{"formula": "RbK4CuAs2", "sg": "R-3m", "xc": "PET-MAD-S 1.6 (machine-learned potential)", "unit cell volume (hexagonal axes) [Å³]": 752.3, "number of formula units Z": 3, "volume per atom [Å³]": 31.35}
{"formula": "CdCuAgGeS4", "sg": "#82", "xc": "rSCAN", "unit cell volume [Å³]": 340.1, "number of atoms in the cell": 16}
{"formula": "NiYCa", "sg": "#63", "xc": "DFT (r2SCAN)", "unit cell volume (12 atoms) [Å³]": 326.6, "volume per atom [Å³]": 27.22}
{"formula": "FeCr3Ta2", "sg": "#166", "xc": "DFT-PBEsol", "unit cell volume (hexagonal axes, 18 atoms) [Å³]": 237.8}
{"formula": "MgCdTe2", "sg": "Amm2", "xc": "MACE-MPA-0 (machine-learned potential)", "unit cell volume [Å³]": 591.0, "number of atoms in the cell": 16, "volume per atom [Å³]": 36.93}
{"formula": "SnTl2Te3", "sg": "#71", "xc": "r²SCAN+rVV10", "unit cell volume (12 atoms) [Å³]": 383.2}
{"formula": "Zn7Pd", "sg": "#225", "xc": "DFT (r2SCAN)", "unit cell volume (32 atoms) [Å³]": 446.9}
{"formula": "thallium arsenic selenide", "sg": "#160", "xc": "revTPSS", "unit cell volume (hexagonal axes) [Å³]": 600.8, "number of atoms in the cell": 21}
{"formula": "InCdPt", "sg": "#216", "xc": "DFT (r2SCAN)", "unit cell volume (12 atoms) [Å³]": 260.6}
{"formula": "Ni6NbTi5", "sg": "#71", "xc": "BEEF-vdW", "unit cell volume (24 atoms) [Å³]": 330.3}
{"formula": "BaCuGaSi2", "sg": "I-4m2", "xc": "PET-OMat-S (machine-learned potential)", "unit cell volume [Å³]": 202.2, "number of atoms in the cell": 10}
{"formula": "AsN9", "sg": "P21/c", "xc": "DFT (r2SCAN)", "unit cell volume [Å³]": 590.4, "number of formula units Z": 4}
{"formula": "NiPdGe", "sg": "#31", "xc": "optB88-vdW", "unit cell volume (12 atoms) [Å³]": 169.8}
{"formula": "Bi2Li5K", "sg": "#156", "xc": "DFT-PBEsol", "unit cell volume [Å³]": 204.1, "number of formula units Z": 1}
{"formula": "ScAlO3 perovskite", "sg": "Pnma", "xc": "optB88-vdW", "unit cell volume (20 atoms) [Å³]": 188.6}
{"formula": "TiSrBaS4", "sg": "#11", "xc": "DFT-PBEsol", "unit cell volume [Å³]": 363.7, "number of formula units Z": 2, "volume per atom [Å³]": 25.98}
{"formula": "Cs5KCl6", "sg": "C2/m", "xc": "DFT (LDA)", "unit cell volume (Z = 2) [Å³]": 730.2, "volume per atom [Å³]": 30.43}
{"formula": "zircon-type scandium orthovanadate", "xc": "DFT (r2SCAN)", "unit cell volume [Å³]": 283.4, "number of formula units Z": 4, "volume per atom [Å³]": 11.81}
{"formula": "HgZn4SeTe4", "sg": "R3m", "xc": "DFT-PBEsol", "unit cell volume (hexagonal axes) [Å³]": 840.5, "number of formula units Z": 3, "volume per atom [Å³]": 28.02}
{"formula": "Al2Pt3CuRu", "sg": "#107", "xc": "MACE-MPA-0 (machine-learned potential)", "unit cell volume (Z = 2) [Å³]": 204.9}
{"formula": "Sn2Al2Ni7", "sg": "#187", "xc": "DFT-PBE", "unit cell volume [Å³]": 150.1, "number of atoms in the cell": 11, "volume per atom [Å³]": 13.65}
{"formula": "YGaCO", "sg": "R-3m", "xc": "SG4", "unit cell volume (hexagonal axes, 24 atoms) [Å³]": 321.7}
{"formula": "lanthanum indium oxide", "sg": "#194", "xc": "hybrid DFT (HSE06)", "unit cell volume (10 atoms) [Å³]": 156.1, "volume per atom [Å³]": 15.61}
{"formula": "AlAu2", "sg": "#194", "xc": "DFT (LDA)", "unit cell volume (6 atoms) [Å³]": 101.2}